{"compound": "cubic AgCu₂Sn intermetallic", "space_group": "F-43m", "method": "LDA", "conventional cell volume [Å³]": 239.4, "number of atoms in the cell": 16}
{"compound": "PtS", "space_group": "P42/mmc", "method": "rSCAN", "conventional cell volume [Å³]": 74.62, "number of formula units Z": 2}
{"compound": "rock-salt SrS", "method": "PET-OMat-S (machine-learned potential)", "conventional cell volume (8 atoms) [Å³]": 222.8}
{"compound": "trigonal In₂NP", "space_group": "P3m1", "method": "PBE", "conventional cell volume [Å³]": 83.96, "number of formula units Z": 1}
{"compound": "B3 BeTe", "method": "LAK", "conventional cell volume (Z = 4) [Å³]": 187.0, "volume per atom [Å³]": 23.38}
{"compound": "LaCrS3", "space_group": "R-3", "method": "PBEsol", "conventional cell volume (hexagonal axes) [Å³]": 575.3, "number of formula units Z": 6}
{"compound": "γ-WAg₂O₄", "space_group": "Fd-3m", "method": "rev-vdW-DF2", "conventional cell volume (56 atoms) [Å³]": 823.2}
{"compound": "AlGaN2", "space_group": "P-3m1", "method": "r2SCAN", "conventional cell volume (12 atoms) [Å³]": 105.8, "volume per atom [Å³]": 8.819}
{"compound": "monoclinic Ag₄ZnS₃ (silver zinc sulfide)", "space_group": "P2₁", "method": "r2SCAN+rVV10", "conventional cell volume (Z = 10) [Å³]": 1501}
{"compound": "rhombohedral Mg₃ZnO₄ (magnesium zinc oxide)", "space_group": "R-3m", "method": "PET-OMAD-S (machine-learned potential)", "conventional cell volume (hexagonal axes) [Å³]": 227.1, "number of formula units Z": 3}
{"compound": "Hf3ZrZnGa11", "space_group": "P4mm", "method": "r2SCAN", "conventional cell volume (Z = 1) [Å³]": 267.5}
{"compound": "trigonal Ag₂MgBaAs₂O₈", "space_group": "P-3", "method": "HSE06", "conventional cell volume (14 atoms) [Å³]": 192.1}
{"compound": "Cs2PtHg", "space_group": "Cmcm", "method": "r2SCAN", "conventional cell volume [Å³]": 594.7, "number of atoms in the cell": 16}
{"compound": "ThSi2-type YSi2", "space_group": "I41/amd", "method": "r2SCAN", "conventional cell volume [Å³]": 230.2, "number of formula units Z": 4, "volume per atom [Å³]": 19.18}
{"compound": "trigonal Ca₃SrLi₆P₂N₈", "space_group": "P-3m1", "method": "r2SCAN", "conventional cell volume [Å³]": 224.4, "number of formula units Z": 1}
{"compound": "Ti2WAl2", "space_group": "P4/mbm", "method": "PBEsol", "conventional cell volume [Å³]": 156.9, "number of atoms in the cell": 10}